Computed values

1. CoCuNiTi in F-43m: r2SCAN max. atomic-sphere spin moment m_s 1.30 Bohr magnetons